Simulation summary

monoclinic S2 Si1 Sr2 Te2 in P2₁/m, (001) slab, terminated by Sr over Te and 2 S, from the bulk band edges; r2SCAN+rVV10; VBM depth below vacuum 3.59 eV
HgZn4STe4 in Imm2, (100) surface, 8.5 Å film; LDA; VBM depth below vacuum 5.53 eV
chalcopyrite cadmium germanium arsenide, (110) slab, terminated by As over CdGe, from the bulk band edges; HSE06; VBM depth below vacuum 5.10 eV
tetragonal Nb1 O6 Ta2 in P4₂/mnm, (101) slab, thickness t = 8.6 Å; LDA; VBM depth below vacuum 5.21 eV
tetragonal Ba2 Cu1 O4 Sc1 in P4/mmm, (101) slab; r2SCAN+rVV10; VBM depth below vacuum 3.15 eV
BaBF5 in Pmn21, (100) surface, 12.4 Å film; r2SCAN-L; VBM depth below vacuum 8.10 eV
monoclinic F2 O2 Te1 in P2₁/c, (100) slab; r2SCAN+rVV10; VBM depth below vacuum 9.87 eV
orthorhombic Ca1 Fe1 Ga1 O4 in Cmcm, (110) slab, terminated by half a layer of Ca over 2 O, from the bulk band edges; HSE06; VBM depth below vacuum 4.95 eV
orthorhombic Ru₂Ge₃, (010) slab, terminated by 2 Ge over 2 Ru, from the bulk band edges; r2SCAN; VBM depth below vacuum 4.17 eV
brannerite-type MgV2O6 in C2/m, (001) surface; r2SCAN; VBM depth below vacuum 7.42 eV
tetragonal Be2 Ge1 O7 Y2 in P4̄2₁m, (201) slab, terminated by half a layer of O over half a layer of O and O, from the bulk band edges; HSE06; VBM depth below vacuum 7.68 eV
YCuS2 in P212121, (001) surface, ending in S over YCu, from the bulk band edges; HSE06; VBM depth below vacuum 6.19 eV
Ga2 In1 Se2 Te1, 2D sheet; HSE06@PBE (remark: doubtful); VBM depth below vacuum 5.63 eV
Hf2CN4 in P-3m1, (11-20) surface, 8.8 Å film; WC; VBM depth below vacuum 4.97 eV
Li2AlO(BO3) in P21/c, (100) surface, ending in O over Li, from the bulk band edges; HSE06; VBM depth below vacuum 8.15 eV
Ba3HgSnSe2S2F4 in C2221, (100) surface; r2SCAN; VBM depth below vacuum 6.12 eV